Calculated properties

Crystal, Symmetry, System, Theory, Remark, Result
Sr2B2O5 (001) (P21/c)/MgF2 (100) (P42/mnm) heterojunction, -, -, r2SCAN+rVV10 with HSE06 band edges, -, valence offset (film less substrate) 3.28 eV; conduction offset (film less substrate) -0.186 eV
gamma-MnP4, -, "N_P defect, site 4a at 0.29 0.06 0.52", r2SCAN with HSE06 band edges, -, unpaired electrons (charge 0) 0.00; unpaired electrons (charge -1) 1
orthorhombic LaTaO4, -, "C_O defect (site 3 of 4), 1 in 16", PBEsol, doubtful, largest spin moment on one atom 1.005 μB
Al5 P1 Ru6, Immm, -, r²SCAN, -, bulk modulus 231 GPa
Ni2 Pd1 Sc4, R-3m, -, r²SCAN, -, unscreened plasma energy of free electrons 3.73 eV; lowest plasmon 12.19 eV; plasmonic quality −ε1/ε2 at 633 nm 0.14; sunlight absorbed by an opaque piece 45 %; daylight through a 10 nm film 38 %; width of hyperbolic range 0.00 eV
Cu2 F6 Ti1, P-31m, -, PET-MAD-S 1.6+D3(BJ) (machine-learned potential), -, lowest optical phonon at the zone centre (negative if imaginary) 45.87 cm⁻¹
Ho1 Li1 O8 W2, P2/c, -, r²SCAN, 4f levels left out, gap slope with pressure -0.7 meV/GPa; computed gap slope with log volume 0.05 eV; computed least direct gap slope with log volume -0.04 eV; hydrostatic bulk modulus 83.4 GPa
OsNF3, Cmcm, -, r2SCAN+rVV10, -, mean Bader charge (Os) 2.53 e; mean Bader charge (N) -0.71 e; mean Bader charge (F) -0.61 e